r²SCAN, quasi-harmonic to first order, at constant pressure, with the electrons' part, if any predicts that KBa2LuSi2O8 in C2/c has a heat capacity at constant pressure at 300 K (r2SCAN) of 269 J/(mol K). r²SCAN with the coupling to phonons gives L11 PtCu a r2SCAN Sommerfeld coefficient of 2.03 mJ/(mol K²). Experimentally, PtCu (Fm-3m) has a Sommerfeld coefficient of 1.65 mJ/(mol K²) (disordered). PBEsol, harmonic gives ThIr2BeSi in I4mm (element: Ir) a PBEsol first phonon gap edge ratio (upper/lower, 1 if gapless) of 2.01, a PBEsol zero-point energy of 44.1 meV/atom, a phonon entropy at 298 K calculated with the PBEsol functional of 148.0 J/(mol K), a phonon band centre of the Ir sublattice (DFT-PBEsol) of 133 1/cm, a PBEsol ⟨F⟩ of Ir of 244 N/m and a 1D u_rms (Ir, 0 K, PBEsol) of 0.0276 Å. PET-MAD, harmonic (on a structure that the potential relaxed and DFT didn't) predicts that lithium magnesium nitride (LiMgN) in P42/mmc has an ω_upper/ω_lower of the lowest phonon gap (MLIP, 1 if none) of 1, a zero-point energy from a machine-learned potential of 79.3 meV/atom, a harmonic lattice entropy at 298 K from ML force field phonons of 38.7 J/(mol K) and a constant-volume heat capacity CV at 298 K (MLIP, harmonic approximation) of 52.5 J/(mol K). a learned potential, quasi-harmonic to first order, at constant pressure, on a structure that the potential relaxed and DFT didn't predicts that Cu2P in Fm-3m has a molar heat capacity Cp at 300 K using a machine-learning force field of 71.4 J/(mol K). harmonic phonons (r²SCAN+U, with PBEsol+U's Born charges) gives Li6CuCo2O6F3 in P-31m an upper limit over lower limit of the lowest-frequency gap in the r2SCAN+U phonon spectrum (set to 1 without a gap) of 1, a r2SCAN+U ZPE of 71.4 meV/atom, a vibrational entropy at 298 K (r2SCAN+U) of 268 J/(mol K) and a CV at 298 K (harmonic, r²SCAN+U) of 337 J/(mol K). PBEsol predicts that ordered BaTe0.5S0.5 in P4/mmm has a mean coefficient of linear thermal expansion at T = 300 K of 20.26 10⁻⁶/K, a Gruneisen gamma at 300 K of 2.076, a molar heat capacity at constant pressure and 300 K of 50.74 J/(mol K) and an entropy at 298.15 K of 94.52 J/(mol K). PET-OMAD-S (machine-learned potential) gives CdS in P63mc an entropy at 298.15 K of 73.26 J/(mol K). Measurements on CdS (greenockite, P63mc) find a standard entropy of 72.2 J/(mol K) (298.15 K).